DFT results

Task: estimate the r²SCAN result for a (110) slab of Y3RhNi [P21/m, monoclinic] (13.7 Å film).
Answer: WF 2.85 eV

Q: What does r²SCAN give for the (111) surface of Pr12MgNi6 [Im-3] (no spin)?
A: The WF is 3.01 eV.